First-principles data

Q: What does PET-OMat-S+D3(BJ) (machine-learned potential) give for orthorhombic CaSn2Se3 (Immm, No. 71) ([001], [010] shear strain component = +2.25%) (remark: without LO-TO splitting)?
A: The highest phonon wavenumber at q = 0 (without LO–TO splitting) is 192 cm-1.

Q: What does DFT (r2SCAN) give for monoclinic Zn2MnPd2O8 (C2/m, No. 12) (remark: without LO-TO splitting)?
A: The highest phonon wavenumber at q = 0 (without LO–TO splitting) is 678 cm-1.

Q: What does PET-OMat-S (machine-learned potential) give for AuCu2Sn (P3m1) (remark: without LO-TO splitting)?
A: The highest phonon wavenumber at q = 0 (without LO–TO splitting) is 211 cm-1.

Task: estimate the DFT-PBEsol result for rhombohedral Zn2ScAl3O8 (R-3m, No. 166) (remark: without LO-TO splitting).
Answer: highest phonon wavenumber at q = 0 (without LO–TO splitting) 708 cm-1

Q: What does DFT-PBEsol give for orthorhombic HfPb2GeO8 (Imm2, No. 44) (remark: without LO-TO splitting)?
A: The highest phonon wavenumber at q = 0 (without LO–TO splitting) is 727 cm-1.

Task: estimate the DFT-PBEsol result for Ca4Cu4SbAs3 (I4mm) (remark: without LO-TO splitting).
Answer: highest phonon wavenumber at q = 0 (without LO–TO splitting) 229 cm-1

Q: What does DFT-PBEsol give for rhombohedral CdSe (cadmium(II) selenide) (R3m, No. 160) (remark: without LO-TO splitting)?
A: The highest phonon wavenumber at q = 0 (without LO–TO splitting) is 190 cm-1.

Task: estimate the PET-OMat-S (machine-learned potential) result for B2 rhodium aluminide (Pm-3m, No. 221) (uniaxially strained by +1% along [110]) (remark: without LO-TO splitting).
Answer: highest phonon wavenumber at q = 0 (without LO–TO splitting) 278 cm-1

Task: estimate the DFT-PBEsol result for monoclinic ScMnBr5 (C2/c, No. 15) (remark: without LO-TO splitting).
Answer: highest phonon wavenumber at q = 0 (without LO–TO splitting) 258 cm-1

Task: estimate the DFT-PBEsol result for rhombohedral Al4PAs3 (R3m, No. 160) (remark: without LO-TO splitting).
Answer: highest phonon wavenumber at q = 0 (without LO–TO splitting) 431 cm-1

Task: estimate the PET-OMat-S (machine-learned potential) result for trigonal Ru5Ni2Si4 (P3m1, No. 156) (remark: without LO-TO splitting).
Answer: highest phonon wavenumber at q = 0 (without LO–TO splitting) 366 cm-1

Q: What does DFT (r2SCAN) give for Pt5SnP (P4/mmm) (remark: without LO-TO splitting)?
A: The highest phonon wavenumber at q = 0 (without LO–TO splitting) is 345 cm-1.